Computed values

At the band alignment in G0W0 (on r²SCAN's bands) level, orthorhombic BiGaS$_{3}$(010) (space group No. 40) shows a surface IP (G0W0) of 7.16 eV and an EA (G0W0, most stable surface) of 4.50 eV.

At the r²SCAN+rVV10 with HSE06 band edges level, the cubic LaPd$_{3}$(110)/tetragonal bismuth oxyselenide (103) interface (remark: this method failed a lab check: a barrier's change between two metals on one substrate) shows a p-type Schottky barrier height of 1.53 eV.

According to r2SCAN, Sc5Si3 (space group P63/mcm) has a λ⟨ω²⟩ (r2SCAN, with any SOC correction) of 185 meV² and a logarithmically averaged phonon energy ħω_log of 20.1 meV.

According to r²SCAN+rVV10, tetragonal Cd$_{2}$AuGaTe$_{4}$ (space group No. 82) has a calculated energy band gap of 0.37 eV.